* TiNi3 in P63/mmc: DFT-r2SCAN mean density of states in a window of roughly ±0.2 eV centred on EF 0.303 states/eV per atom, energy relative to the I4/mmm phase -49.86 meV per atom
* Pd3Sn deposited on GaSb(110): r²SCAN with HSE06 band edges (remark: this method failed its lab check) Schottky barrier to the conduction band 0.43 eV, Schottky barrier to the valence band 0.10 eV
* (100)-oriented tetragonal ordered Ba0.25Sr0.75TiO3 surface in P4/mmm, tetragonal, BaSr3O4-terminated, with Ti4O8 beneath, from the bulk band edges: DFT-r2SCAN E_vac − E_CBM 1.32 eV
* hexagonal TmMn6Ga2Sn4 in P6/mmm, hexagonal: DFT-r2SCAN (remark: 4f moments left out) magnetic moment 0.00 μB per atom
* monoclinic KSr(NH2)3 in P2_1/c, monoclinic: DFT-r2SCAN 3p-projected electron count per K site in the occupied bands 6.0, centre of gravity of the occupied K 3p states with respect to the top of the valence band -13.31 eV, 2p-projected electron count per N site in the occupied bands 4.5, centre of gravity of the occupied N 2p states with respect to the top of the valence band -2.59 eV, 1s-projected electron count per H site in the occupied bands 0.4, centre of gravity of the occupied H 1s states with respect to the top of the valence band -5.70 eV
* VPtB in Cmcm: DFT-r2SCAN calculated E_gap with SO coupling 0.00 eV
* rhombohedral TeSO6 in R-3, rhombohedral: DFT-r2SCAN (remark: without LO-TO splitting) maximum zone-center phonon frequency (no LO-TO splitting) 828 cm^-1
* Tl2CuCdF6 in I4/mmm: r²SCAN+U mean Tl Bader volume 26.2 Å^3, mean Cu Bader volume 8.8 Å^3, mean Cd Bader volume 13.5 Å^3, mean F Bader volume 13.4 Å^3
* tetragonal AgCu2PSe4 in P-42m, tetragonal: DFT-HSE06 calculated Eg (direct) 1.64 eV, calculated E_gap with SO coupling 1.64 eV, crystal density 3.95 g/cm³, energy above the convex hull of competing phases 104 meV per atom
* tetragonal In(110)/SiC(110) (F-43m) interface: r²SCAN+rVV10 with HSE06 band edges (remark: this method failed a lab check: a barrier's change between two metals on one substrate) Schottky barrier to the conduction band 0.61 eV, Schottky barrier to the valence band 1.61 eV [observed: In on SiC (6H): Schottky barrier for electrons 0.84 eV (300 K, n-type, I-V)]
* (001)-oriented monoclinic ZrSi2O6 surface in C2/c, monoclinic, 7.6 Å thick film: DFT-HSE06 E_vac − E_CBM 2.36 eV
* CuTaO3 in R-3c: HSE06, of the electrons alone, at long wavelengths birefringence magnitude 0.013, refractive index n 2.427
* VAu2 in Immm: DFT-r2SCAN formation enthalpy -0.17 eV atom⁻¹
* cubic PtAl(100)/cubic MgO(100) interface: r²SCAN+rVV10 (remark: this method failed a lab check: work of separation) ideal work of separation 0.92 J/m^2
* cubic Ag(100)/tetragonal Gd2BiO2(001) interface: r²SCAN+rVV10 ideal work of separation 2.25 J/m^2, minimum interfacial distance 2.90 Å, work function difference (Ag minus Gd2BiO2) 0.273 eV
* orthorhombic LaSn2S4 in Cmcm, orthorhombic: r²SCAN+rVV10 ε2^inter(3 eV) 11, ε2^inter(5 eV) 13
* tetragonal LaTi2Ir2 in I4/mmm, tetragonal: DFT-r2SCAN electronic density of states at the Fermi level N(EF) 0.96 per eV per atom
* tetragonal AgGa3As2Se2 in P-4m2, tetragonal, negative charge carriers (e⁻): r²SCAN+SOC (remark: The undoped crystal's own electrons and holes change the coefficient by 10 μV/K or more up to 10¹⁸ per cm³ at 900 K, and the second set's often at heavier doping and lower temperature too. Those values hang on the gap, and on giving electrons and holes the same relaxation time. r2SCAN usually makes a gap too narrow. HSE06 gives these bands a gap of 0.87 eV) maximum PF/τ at 300 K 0.96 ×10¹⁰ W/(m K² s), maximum PF/τ at 600 K 4.2 ×10¹⁰ W/(m K² s), maximum PF/τ at 900 K 12 ×10¹⁰ W/(m K² s)
* trigonal ordered Ge0.125Si0.875C in P-3m1, trigonal: DFT-r2SCAN mean atomic volume 10.6 Å3/atom
* trigonal YBiTeO6 in P-31c, trigonal: DFT-r2SCAN electron effective mass m* 0.66 mₑ
* Na4Pa3NpN8 in R-3m: DFT-r2SCAN nearest-neighbour Np–N distance 2.28 Å, nearest-neighbour Pa–N distance 2.30 Å, nearest-neighbour Na–N distance 2.71 Å
* tetragonal Hf6AlSn in P4/mmm, tetragonal: DFT-r2SCAN unscreened plasma frequency 2.99 eV, vF,rms 3.04 ×10⁵ m/s, resistivity–mean free path product (ρλ) 18.5 ×10⁻¹⁶ Ω m², ωp,min 2.54 eV, plasma frequency along the direction where it is highest 3.19 eV, resistivity scaling figure of merit ρλ for the best axis 16.4 ×10⁻¹⁶ Ω m²
* monoclinic VSe2I2 in C2/m, monoclinic: r²SCAN+rVV10 sliding energy barrier 0.91 meV/Å², interlayer sliding barrier (at the harder gap if there are two) 0.91 meV/Å²
* BaMgGe in P4/nmm, (101) surface, ending in Ba over Mg: DFT-r2SCAN vertical relaxation of surface barium (negative towards the centre of the slab) -0.09 Å
* monoclinic AgAuZn4 in C2/m, monoclinic: DFT-r2SCAN unscreened plasma frequency 7.97 eV, vF,rms 13.1 ×10⁵ m/s, resistivity–mean free path product (ρλ) 10.7 ×10⁻¹⁶ Ω m², ωp,min 6.72 eV, plasma frequency along the direction where it is highest 8.69 eV, resistivity scaling figure of merit ρλ for the best axis 9.11 ×10⁻¹⁶ Ω m²
* orthorhombic V3BN in Pnma, orthorhombic: linear response in r²SCAN dimensionless e-ph coupling constant 0.57
* Y3MgAl8 in R3m: DFT-r2SCAN ρλ along the worst axis 23.2 ×10⁻¹⁶ Ω m²
* tetragonal HfZnGe in I4/mmm, tetragonal: DFT-r2SCAN ε2^inter(0.5 eV) 27, ε2^inter(0.75 eV) 24, ε2^inter(1 eV) 22, ε2^inter(1.25 eV) 23, ε2^inter(1.5 eV) 22, ε2^inter(2 eV) 14
* monoclinic PtGaAlO5 in P2/c, monoclinic: DFT-r2SCAN formation enthalpy -1.90 eV atom⁻¹
* Sr4Ga(CN2)N3 in P21/c, (001) surface, ending in half a plane of Sr over half a plane of Sr, N, 2 N, Sr, SrGaCN, N, N, SrGaCN, Sr, 2 N, N and 2 Sr: DFT-r2SCAN γ_surf 0.93 J/m^2
* tetragonal Ta2CoZn in P4/mmm, tetragonal: PET-OMat-S (machine-learned potential) lowest zone-center optical phonon frequency (negative if imaginary) 93.25 cm^-1
* La3Ga4Sn2 in C2/m: DFT-r2SCAN mean atomic volume 25.9 Å3/atom